Q: What does r2SCAN give for the (100) surface of CaAuBi2 [I4/mmm] (9.4 Å film)?
A: The density of states within about 0.2 eV of the Fermi energy is 0.366 states/eV per atom.

Task: estimate the PBEsol result for BaPdZn3 [Pm-3m] (at 2 GPa).
Answer: density of states within about 0.2 eV of the Fermi energy 0.539 states/eV per atom

Task: estimate the r²SCAN+SOC result for HfIn2Ga [I-4m2, tetragonal].
Answer: density of states within about 0.2 eV of the Fermi energy 0.304 states/eV per atom and ⟨v_F⟩ 7.431 10⁵ m/s

Q: What does r2SCAN give for Pd5GeP [P4/mmm, tetragonal]?
A: The density of states within about 0.2 eV of the Fermi energy is 0.432 states/eV per atom, the modulus of rigidity (Hill average) is 48.80 GPa, the VRH Young's modulus is 134.1 GPa, the elastic stiffness constant C11 is 233.0 GPa, the elastic stiffness constant C12 is 177.6 GPa and the elastic stiffness constant C13 is 132.6 GPa.

Q: What does r2SCAN give for Cr6SnP [Pm-3, cubic] (remark: doubtful)?
A: The density of states within about 0.2 eV of the Fermi energy is 0.832 states/eV per atom, the modulus of rigidity (Hill average) is 99.84 GPa, the VRH Young's modulus is 256.5 GPa, the elastic stiffness constant C11 is 342.2 GPa, the Hill-averaged Poisson ratio is 0.285 and the v_L (polycrystal) is 6.534 km/s.

Q: What does r2SCAN give for V4TiC5 [R-3m, rhombohedral] (under 1.5 GPa pressure)?
A: The density of states within about 0.2 eV of the Fermi energy is 0.395 states/eV per atom.

Q: What does r²SCAN+rVV10 give for BaRuP [P4/nmm, tetragonal]?
A: The density of states within about 0.2 eV of the Fermi energy is 0.568 states/eV per atom.

Task: estimate the PBEsol result for HgYAuGa [F-43m, cubic].
Answer: density of states within about 0.2 eV of the Fermi energy 0.387 states/eV per atom, modulus of rigidity (Hill average) 16.55 GPa, VRH Young's modulus 46.82 GPa, elastic stiffness constant C11 101.6 GPa, elastic stiffness constant C12 85.62 GPa and elastic stiffness constant C44 26.82 GPa

Task: estimate the PBEsol result for ReAu3Cu [C2/c, monoclinic] (in the MnAu3Cu lattice).
Answer: density of states within about 0.2 eV of the Fermi energy 0.870 states/eV per atom, electron spin polarization in an energy window around E_F -3.62 % and highest spin moment of any atom 0.842 μ_B

Task: estimate the WC result for Hf2WPt [Fm-3m, cubic].
Answer: density of states within about 0.2 eV of the Fermi energy 0.288 states/eV per atom and ⟨v_F⟩ 4.256 10⁵ m/s

Q: What does AM05 give for Ta5Cu3 [P4/mmm]?
A: The density of states within about 0.2 eV of the Fermi energy is 0.740 states/eV per atom.

Task: estimate the LDA result for W2NbS2Se2Te2 [P3m1].
Answer: density of states within about 0.2 eV of the Fermi energy 0.506 states/eV per atom

Task: estimate the HSEsol result for CuTe [R3m].
Answer: density of states within about 0.2 eV of the Fermi energy 0.507 states/eV per atom

Q: What does LDA give for Hf2S (dihafnium sulfide) [P6_3/mmc, hexagonal] ((10-10) in-plane biaxial strain of -2.4%)?
A: The density of states within about 0.2 eV of the Fermi energy is 0.362 states/eV per atom, the energy difference ΔE with respect to the unstrained lattice is 18.12 meV/atom and the mean in-plane stress σ_∥ (positive = tensile) is -6.565 GPa.

Task: estimate the HSE03 result for the (10-10) surface of Ni2Si [P-62m] (22.1 Å film).
Answer: density of states within about 0.2 eV of the Fermi energy 0.302 states/eV per atom

Task: estimate the optB88-vdW result for Hf4ZrC2N3 (110) [C2/m, monoclinic] (9.1 Å thick).
Answer: density of states within about 0.2 eV of the Fermi energy 0.363 states/eV per atom

Q: What does r2SCAN give for LaPt4CuGa2 (11-20) [R-3m, rhombohedral] (4.2 Å thick) (remark: doubtful)?
A: The density of states within about 0.2 eV of the Fermi energy is 0.472 states/eV per atom.

Task: estimate the r²SCAN+rVV10 result for HfTi3C2As2 [P3m1, trigonal].
Answer: density of states within about 0.2 eV of the Fermi energy 0.631 states/eV per atom

Q: What does PBEsol give for A15 vanadium-gallium (spin polarisation off)?
A: The density of states within about 0.2 eV of the Fermi energy is 1.829 states/eV per atom and the energy relative to the solution obtained from ferromagnetic initial spins is 0.00 meV per V atom.

Task: estimate the r2SCAN result for YVOSe2 [C2/m, monoclinic] (under 5 GPa pressure).
Answer: density of states within about 0.2 eV of the Fermi energy 0.102 states/eV per atom, electron spin polarization in an energy window around E_F 81.39 % and highest spin moment of any atom 1.902 μ_B

Task: estimate the r²SCAN+SOC result for LaPt2Cd2 [I4/mmm, tetragonal] (in the LaPt2Sn2 lattice).
Answer: density of states within about 0.2 eV of the Fermi energy 0.631 states/eV per atom

Task: estimate the LDA result for Ta4W2Ti3 [P-3m1, trigonal].
Answer: density of states within about 0.2 eV of the Fermi energy 1.391 states/eV per atom

Task: estimate the rVV10 result for HfSn2Te6 [P-3m1, trigonal] ((0001) in-plane biaxial strain of +2%).
Answer: density of states within about 0.2 eV of the Fermi energy 0.536 states/eV per atom, energy difference ΔE with respect to the unstrained lattice 3.464 meV/atom and mean in-plane stress σ_∥ (positive = tensile) 0.793 GPa

Q: What does rSCAN give for Sc3Ru2Tl [P4/mmm, tetragonal] (in the Sc3Ru2Al lattice)?
A: The density of states within about 0.2 eV of the Fermi energy is 0.393 states/eV per atom.

Q: What does PBEsol give for Fe2Ni3Ag [P4/mmm, tetragonal]?
A: The density of states within about 0.2 eV of the Fermi energy is 0.781 states/eV per atom, the electron spin polarization in an energy window around E_F is -53.89 %, the modulus of rigidity (Hill average) is 76.35 GPa, the VRH Young's modulus is 202.2 GPa, the elastic stiffness constant C11 is 331.8 GPa and the elastic stiffness constant C12 is 88.93 GPa.

Q: What does vdW-DF-cx+SOC give for TiSnS3Se [Cm, monoclinic]?
A: The density of states within about 0.2 eV of the Fermi energy is 0.215 states/eV per atom.

Q: What does r²SCAN+SOC give for BaPdLi2 [R-3m, rhombohedral]?
A: The density of states within about 0.2 eV of the Fermi energy is 0.585 states/eV per atom and the ⟨v_F⟩ is 3.491 10⁵ m/s.

Q: What does LDA give for Sc2FeGa4Sn2 [I4/mmm] (+1.5% biaxial strain in the (001) plane)?
A: The density of states within about 0.2 eV of the Fermi energy is 0.260 states/eV per atom, the energy difference ΔE with respect to the unstrained lattice is 4.629 meV/atom and the mean in-plane stress σ_∥ (positive = tensile) is 2.616 GPa.

Task: estimate the revTPSS result for B2 nickel monoaluminide [Pm-3m, cubic] (+1% uniaxial deformation along [110]).
Answer: density of states within about 0.2 eV of the Fermi energy 0.415 states/eV per atom, ⟨v_F⟩ 6.973 10⁵ m/s, energy difference ΔE with respect to the unstrained lattice 0.955 meV/atom and σ (uniaxial, tension positive) 2.669 GPa

Q: What does HSE06 give for In3N2P [I-4m2, tetragonal]?
A: The density of states within about 0.2 eV of the Fermi energy is 0.092 states/eV per atom.

Task: estimate the HSE06 result for YAu2 [I4/mmm].
Answer: density of states within about 0.2 eV of the Fermi energy 0.302 states/eV per atom and ⟨v_F⟩ 7.413 10⁵ m/s

Q: What does OFR2 give for TiRuAuSn [I-4m2]?
A: The density of states within about 0.2 eV of the Fermi energy is 0.882 states/eV per atom and the ⟨v_F⟩ is 2.322 10⁵ m/s.